| compound | space group | method | remark | result |
|---|---|---|---|---|
| spinel ZnNi$_{2}$O$_{4}$ | - | PBE | - | net magnetic moment 2.00 μB per formula unit |
| BiAsTe$_{3}$ | C2/m, no. 12 | r2SCAN+D4 | - | total spin moment 0.00 μB/formula unit |
| RaAuSi | P-6m2, no. 187 | r2SCAN | - | net magnetic moment 0.00 μB/formula unit |
| CoNi3Cu4 | Cmm2 | HISS | another spin order may be lower | net magnetic moment 5.03 μB per formula unit |
| Bi2CdS4 | I-42d | r2SCAN+rVV10 | - | net magnetic moment 0.00 μB per formula unit |
| Ta2VN5 | Cmcm | r2SCAN | - | magnetic moment 0.00 μB/formula unit |
| FeNi$_{9}$Zn$_{2}$ | P4/mmm, no. 123 | r2SCAN | - | total spin moment 7.86 μB per formula unit |
| SrMg$_{16}$Zn$_{15}$Te$_{32}$ | P-42m, no. 111 | HSEsol | - | net magnetic moment 0.00 μB/formula unit |
| K4S3 | R-3m | r2SCAN+rVV10 | - | total spin moment per formula unit 0.00 μB |
| hexagonal VB$_{2}$ | - | r2SCAN+rVV10 | - | net magnetic moment 0.00 μB per formula unit |
| Ni$_{2}$ZrAl | Fm-3m, no. 225 | vdW-DF-cx | - | total magnetic moment 0.00 μB/formula unit |
| SrMgMo$_{2}$N$_{4}$ | P-3m1, no. 164 | r2SCAN | - | total spin moment 0.00 μB per formula unit |